First-principles data

When MnIn$_{2}$TiO$_{6}$ (manganese indium titanium oxide) in R3, No. 146 is calculated with r2SCAN+U, the average self-force constant of Mn is 147 N/m, the average self-force constant of In is 258 N/m, the average self-force constant of Ti is 325 N/m and the average self-force constant of O is 186 N/m.
We ran DFT (r2SCAN) on InNbSeS in P3m1 and found that its ħω_p is 3.18 eV, its RMS Fermi velocity is 4.62 ×10⁵ m/s, its figure of merit ρ$_{0λ}$ is 25.4 ×10⁻¹⁶ Ω m², its minimum unscreened plasma frequency is 2.59 eV, its maximum Drude plasma frequency is 3.44 eV and its product of bulk resistivity and mean free path (ρ$_{0λ}$) along the optimal axis is 22.0 ×10⁻¹⁶ Ω m².
We ran r2SCAN+rVV10 on TiW(110) (Fd$\bar{3}$m) [bcc (110)] deposited on ZnSe(110) (F$\bar{4}$3m) (remark: this method failed a lab check: work of separation) and found that its work of separation W$_{sep}$ is 2.17 J/m^2.
When MgMnInO$_{4}$ (magnesium manganese indium oxide) in P4$_{1}$22, No. 91 is calculated with r2SCAN+U, the maximum phonon frequency is 673 cm^-1, the highest zone-center longitudinal optical phonon frequency is 665 cm^-1, the arithmetic mean of the phonon frequencies is 357 cm^-1, the Debye characteristic temperature from the first moment of the phonon spectrum is 685 K, the largest phonon band gap is 11 cm^-1 and the vibrational energy at 0 K is 66.4 meV/atom.
We ran DFT (r2SCAN) on Li$_{5}$Pt$_{2}$Si (lithium platinum silicide) in P$\bar{4}$m2, No. 115 and found that its ratio of absorption cross-section to particle volume for a small sphere suspended in water at wavelengths of 400 to 700 nm is 26 μm²/μm³ and its ratio of absorption cross-section to particle volume for a small sphere suspended in water at wavelengths of 700 to 1350 nm is 4.0 μm²/μm³.
When AgInCr$_{4}$Te$_{8}$ (silver indium chromium telluride) in F$\bar{4}$3m, No. 216 is calculated with r2SCAN+SOC, the orbital contribution to the Cr magnetic moment with spins oriented along the a axis is 0.015 Bohr magnetons.
When Tl2TiBr2F4 in I4/mmm is calculated with DFT (r2SCAN), the energy above the convex hull is 59 meV/atom, the cohesive energy of the solid is 4.06 eV/atom, the density is 5.74 g/cm^3 and the formation energy with SOC is -2.351 eV/atom.
When LiTi$_{3}$O$_{6}$ (lithium titanium oxide) in Cm, No. 8 is calculated with hybrid DFT (HSE06), the theoretical E$_{g}$ (direct) is 1.52 eV.